DFT results

Calculations on Cu3K2S3 (P-62m) with r2SCAN+rVV10 yield a minimum ħω_p over polarizations of 0.12 eV, a flat-surface absorptance averaged over the solar spectrum of 64 %, a −ε′/ε″ (633 nm) of 0.00 and a reflectance (633 nm) of 5 %.
Calculations on ZnBaAsH (P4/nmm) with DFT-PBE yield a net magnetization of 0.0 μB per atom.
Calculations on RhLi2Sb (F-43m) with DFT-r2SCAN yield an E_form of -0.6 eV/atom.
Calculations on LiFePdF6 (P-31c) with DFT-r2SCAN yield an E_form of -2.3 eV/atom.
Calculations on CdKSb (P4/nmm) with DFT-r2SCAN yield a net magnetization of 0.0 μB per atom.
With DFT-PBEsol, we obtain for TaVNb2As2P2 (Pmn21) (2 + 2 superlattice) an average volume per atom of 16 Å³ per atom.
With GFN1-xTB (tight binding), we obtain for CaF2-type nickel disilicide (at 2 GPa) (remark: without LO-TO splitting) a highest Γ-point phonon frequency of 205 cm⁻¹.
Calculations on TaRuCo2 (P4/mmm) with DFT-PBEsol yield an E_form of -0.2 eV/atom.
Calculations on InAm (P4/mmm) with DFT-r2SCAN yield a shear modulus of 14.1 GPa and a tensile modulus of 38 GPa.
With DFT-r2SCAN, we obtain for MgLi6Br6Cl2 (Imm2) an average volume per atom of 21 Å³ per atom.
Calculations on beryllium (P63/mmc) with r2SCAN+D4 yield a near-Fermi-level density of states (DOS, window half-width ≈ 0.2 eV) of 0.056 states/eV per atom.
With DFT (LDA), we obtain for UMnSbN (P4/nmm) (compare: mixture) a LDA equilibrium volume of 16.14 Å³ per atom, an energy of formation ΔE_f (DFT-LDA) of -0.657 eV/atom and a maximum local magnetic moment (LDA) of 2.32 Bohr magnetons.
With DFT-r2SCAN, we obtain for Ir2BeGe2 (P-3m1) an E_form of -0.2 eV/atom.
Calculations on FeSbAs (Pmn21) with DFT-r2SCAN yield a density of 7.57 g/cm^3 and an electronic DOS g(E_F) of 0.58 per eV per atom.
With derived from HSE06 and from r2SCAN's bands with HSE06's correction to the gap (with spin-orbit coupling), we obtain for ErTeI (Pmmn) (temperature: 300, carriers: holes, doping: 19) (remark: 4f levels left out) a theoretical E_g (with SOC) of 1.59 eV.
Experiment gives ZnS (phase not stated) a hole mass of 0.58 m_e. Calculations on 4H-zinc monosulfide (P63mc) with GLLB-SC yield a hole effective mass m_h* harmonically averaged over directions of 0.449 m_0.
With DFT-r2SCAN, we obtain for ScClF2 (P4/mmm) a density of 2.43 g/cm^3 and an E_hull (compound itself excluded from the hull) of 28 meV atom⁻¹.
Calculations on MnBa8Ge (P4/nmm) with DFT-r2SCAN yield a density of 3.57 g/cm^3.
Calculations on LuTi2O5Cl (Cm) with DFT-r2SCAN yield an average volume per atom of 13 Å³ per atom.
With DFT-r2SCAN, we obtain for Rb2MnSb4O12 (C2/m) a density of 4.61 g/cm^3, an E_hull (compound itself excluded from the hull) of 33 meV atom⁻¹ and a cohesive energy per atom of 4.27 eV/atom.
Calculations on a (001) thin film of tungsten silicide (about 12 Å thick) with DFT-PBEsol yield a work function of 4.5 eV.
With r2SCAN, we obtain for GaSb:Be (N_Be = 10^20.56 cm⁻³, T_growth = 700 °C, anion share = 0.6) (remark: in holes, at the solubility limit) a doping limit in cm⁻³ (log10) of 20.46.
With r2SCAN+rVV10, we obtain for Zn2MgAs2 (P-3m1) a hole effective mass in the heaviest direction of 1.11 m_0, a vertical energy spacing from the valence band edge to the next band below of 0.00 eV, a smallest vertical gap to the next band up among states near the conduction band edge of 1.20 eV, a smallest energy separation to the next band among states near the valence band maximum of 0.00 eV and an average effective mass of the heavier carrier of 0.75 m_0.
With r2SCAN with spin-orbit coupling, we obtain for Cs2PbSn (Pmmn) a valence-band-edge spin splitting calculated with r²SCAN of 0.000 meV, a Rashba parameter at the VBM (r2SCAN) of 0.00 eV Å, a r2SCAN spin splitting at the conduction band minimum of 0.000 meV, a Rashba parameter at the conduction band minimum (r2SCAN) of 0.00 eV Å and a valence-band-edge valley splitting calculated with r²SCAN of 0.000 meV.